Calculated properties

compound, space group, case, theory, remark, result
amorphous La2Si2O7, -, "Cl on O's site, mean over sites", HSE06 hybrid DFT, this method failed its lab check; a learned potential made the glass; the carrier often lies away from the defect, ε(0/+1) − Ev 4.99 eV; Ec − ε(0/+1) 0.84 eV; ε(−1/0) − Ev 4.03 eV; Ec − ε(−1/0) 1.80 eV; ε(−1/+1) − Ev 4.51 eV; Ec − ε(−1/+1) 1.32 eV
Rb2As2Se3S, P1, -, r2SCAN+rVV10, -, conduction-band effective mass 0.94 m_e